DFT results

Calculations on the (001) facet of Nb<sub>2</sub>V<sub>2</sub>C<sub>3</sub> in C2/m (thickness t = 14.9 Å) with HSE06 yield a work function Φ of 3.6 eV.

Calculations on the (001) facet of Pd<sub>2</sub>AsSe in P2<sub>1</sub>/c (thickness t = 8.5 Å) with r2SCAN+rVV10 yield a work function Φ of 5.1 eV.

Calculations on an atomically thin sheet of MnFeS<sub>2</sub> in P-4m2 (number of layers: 4) with r2SCAN+D3(BJ) (remark: doubtful) yield a work function Φ of 5.3 eV.

Calculations on the (100) facet of MnAl<sub>10</sub> in Fd-3m (half a layer of Al termination above 2 Al) with r2SCAN yield a work function Φ of 4.2 eV.

With PBEsol, we obtain for the (110) surface of PdNiSb in F-43m (10.4 Å film) a work function Φ of 4.8 eV.

With r2SCAN, we obtain for the (011) facet of BaO<sub>3</sub> in Aea2 (half a layer of O termination above 2 O) a work function Φ of 4.1 eV.

Calculations on the (110) surface of Cu2MgGeTe4 in I-42m (ending in MgGeTe2 over Te) with r2SCAN+rVV10 yield a work function Φ of 5.2 eV.

Calculations on the (10-17) facet of Nd<sub>2</sub>Ga<sub>2</sub>Te in R-3m with r2SCAN yield a work function Φ of 3.3 eV.

With HSE06, we obtain for the (10-10) facet of Zr<sub>3</sub>RuRh<sub>2</sub> in P-3m1 (thickness t = 11.9 Å) a work function Φ of 3.7 eV.

With r2SCAN, we obtain for the (10-10) facet of Sc<sub>3</sub>WRu<sub>4</sub> in R-3m a work function Φ of 3.6 eV.

Calculations on the (0001) surface of Sc3As2Te in P63/mmc (ending in half a plane of Te over Sc) with r2SCAN yield a work function Φ of 4.6 eV.

With PBEsol, we obtain for the (110) facet of Re<sub>3</sub>Al in Pm-3n a work function Φ of 4.6 eV.

With r2SCAN, we obtain for the (110) surface of Mn5Fe3 in Cmmm (ending in Mn over Fe) a work function Φ of 3.7 eV.

Calculations on the (100) facet of TaW in Cm (TaW termination above 2 W) with r2SCAN yield a work function Φ of 4.0 eV.

Calculations on the (102) surface of NbAu3 in P4/mmm with r2SCAN+rVV10 yield a work function Φ of 4.9 eV.

Calculations on the (100) facet of BaMg<sub>4</sub>Zn in Pmma (half a layer of Mg termination above Mg and BaMgZn) with r2SCAN yield a work function Φ of 3.2 eV.

Measurements on Cu (Fm-3m) find a work function of 4.6 eV (typical value). Calculations on the (331) facet of Cu with r2SCAN+rVV10 yield a work function Φ of 4.5 eV.

With r2SCAN+rVV10, we obtain for the (111) facet of Ba<sub>3</sub>InO in Pm-3m (Ba<sub>3</sub>In termination above O) a work function Φ of 2.9 eV.

When NbB2 (P6/mmm) is measured, the work function is 3.65 eV (thermionic emission). Calculations on the (0001) facet of hexagonal NbB<sub>2</sub> (2 B termination above Nb) with r2SCAN yield a work function Φ of 6.3 eV.

With r2SCAN, we obtain for the (112) facet of Pd<sub>6</sub>PbSn in P4/mmm a work function Φ of 4.6 eV.